Calculated properties

Zr3BBi (space group Cmcm) / r2SCAN / elastic constant (C44) 75.7 GPa / elastic constant (C55) 85.5 GPa / elastic constant (C66) 93.7 GPa
La₈Sb₄AsTe₃ (space group #166) / r²SCAN+rVV10 / plasma frequency 3.54 eV / rms Fermi velocity 6.59 ×10⁵ m/s / resistivity times mean free path 26.4 ×10⁻¹⁶ Ω m² / lowest plasma frequency 3.52 eV / highest plasma frequency 3.56 eV / resistivity times mean free path along best axis 26.3 ×10⁻¹⁶ Ω m²
Ba₃Nb₂O₈(0001) (R3̄m)/MoTe₂(0001) (P6₃/mmc) stack / r²SCAN+rVV10 / work of separation 0.302 J/m² / shortest distance across 3.74 Å / interface dipole -0.626 eV
Na₂CN₂ (sodium carbodiimide) (space group #12) / PBEsol / lattice constant a 5.016 Å / lattice constant b 4.949 Å / lattice constant c 5.480 Å / density 2.222 g/cm³ / mean distance to the nearest neighbour 1.707 Å / β of the conventional cell 109.1 °
AgBGeSe₄ (space group #82) / HSE06 / density 5.139 g/cm³ / mean distance to the nearest neighbour 2.194 Å / lattice constant a 5.888 Å / lattice constant c 9.453 Å / mean distance from the Se site to its first shell of neighbours 2.063 Å
B₁₃C₂(0001) (R3̄m)/InGaN₂(010) (Pmc2₁) [wurtzite (10-10)] stack / r²SCAN+rVV10 / shortest distance across 1.47 Å
Ca2LaRuO6 (space group Pc) / r2SCAN / nearest neighbours (Ru–O) 1.95 Å / nearest neighbours (Ca–O) 2.25 Å / nearest neighbours (La–O) 2.38 Å
ZrPuCa₂N₄ (space group #10) / r²SCAN shifted to the HSE06 gap / computed onset above band gap 0.07 eV / onset of direct absorption at 10 per μm 1.72 eV / direct absorption at 589 nm 28 per μm / efficiency of an ideal solar cell 0.5 μm thick by direct absorption 29.5 %
Ta₇BiO₁₉ (space group #188), Cl atom occupying an O lattice site, 12l site at (0.1, 0.38, 0.06), under the defect's most favorable growth conditions / r²SCAN with HSE06 band edges (remark: further charges may be stable) / formation energy with Fermi level at valence band top (charge +1) -1.88 eV
MgSrBaAs₂ (space group #36), external pressure of 2 GPa / PBEsol (remark: doubtful) / mean electronic relative permittivity 9.463 / long-wavelength refractive index (mean over directions) 3.076
amorphous La61Si39 oxide / r²SCAN+rVV10 (remark: a learned potential made the glass; this method failed its lab check; its conductivities tend to be low) / Allen-Feldman thermal conductivity (100 K) 0.367 W/(m K) / Allen-Feldman thermal conductivity (150 K) 0.476 W/(m K) / Allen-Feldman thermal conductivity (200 K) 0.549 W/(m K) / Allen-Feldman thermal conductivity (250 K) 0.599 W/(m K) / Allen-Feldman thermal conductivity (400 K) 0.680 W/(m K) / Allen-Feldman thermal conductivity (500 K) 0.707 W/(m K)
Ba₃B₂Se₆ (space group #12) / r²SCAN+rVV10 shifted to the HSE06 gap / refractive index at 589 nm (at 27° from a) 2.18 / refractive index at 589 nm (at 16° from c) 2.53 / refractive index at 589 nm (along b) 2.56